First-principles data

PBEsol on HSE06 bands + spin-orbit coupling predicts that electrons in the conduction band of bismuth oxyselenide (Bi2O2Se) (I4/mmm, no. 139) (remark: The power factor isn't converged with the carriers' mesh of wavevectors) has a drift mobility along the a axis at 300 K of 400 cm² V⁻¹ s⁻¹ and a drift mobility along the c axis at 300 K of 150 cm² V⁻¹ s⁻¹. DFT-r2SCAN predicts that CoSb2-type rhodium diphosphide has a mh* (29° from a) of 0.31 m_e, an effective hole mass parallel to b of 0.33 m_e and a valence-band hole effective mass at an angle of 29° to the reciprocal axis c* of 0.57 m_e. DFT-r2SCAN gives Sc2ZrFe (Cmcm) an elastic constant C11 of 128 GPa, an elastic constant C12 of 56.9 GPa, an elastic constant C13 of 45.2 GPa, an elastic constant C22 of 112 GPa, an elastic constant C23 of 56.5 GPa and an elastic constant C33 of 115 GPa. r2SCAN and r2SCAN+rVV10 gives Sr2InSbSe5 (Cmc21) (remark: has imaginary modes) an optical dielectric constant of 8.11, a real part of the refractive index of 2.85, a linear birefringence of 0.382, a reflectance in the transparent region below the gap of 0.231, an electronic part of the polarisability (αel) of 41.8 Å³ per formula unit and a largest ωLO among the polar modes of 248 cm⁻¹. DFT-PBEsol gives Zr3CBi (Cmcm) a magnetization M of 0.0 Bohr magnetons per atom. DFT-r2SCAN gives Ta2Co3Rh3 (Pmmm, no. 47) a σ_abs/V for a small spherical nanoparticle in water at λ = 400–700 nm of 6.5 μm²/μm³ and a σ_abs/V for a small spherical nanoparticle in water at λ = 700–1350 nm of 2.6 μm²/μm³. DFT-r2SCAN gives B3Al3As2Sb4 (P3m1) a mass per unit volume of 4.706 g/cm^3, an avg. NN distance rNN of 2.350 Å, a length of lattice vector a of 3.911 Å, a lattice parameter c of 19.99 Å and an avg. NN distance at the B site (4 neighbors) of 2.322 Å. r2SCAN+rVV10 predicts that the (102) surface plane of KSrP (P4/nmm, no. 129) has an E_surf of 0.5 J m⁻². DFT-r2SCAN predicts that Er2Zn17 (R-3m, no. 166) has a nearest-neighbour Zn–Zn distance of 2.50 Å and a NN Er–Zn separation of 3.04 Å. DFT-PBEsol predicts that BaSr3Mg2P4 (Cm, no. 8) has an average electron effective mass of 0.41 m_e. DFT-HSE06 gives In10RhS10 (Pbam) a theoretical bandgap energy of 0.0 eV. DFT-r2SCAN predicts that the (11-1) surface plane of DyNi2B2 (C2/c, no. 15) (Dy-terminated, with Ni beneath) has a displacement of surface dysprosium atoms away from the middle of the slab of -0.13 Å.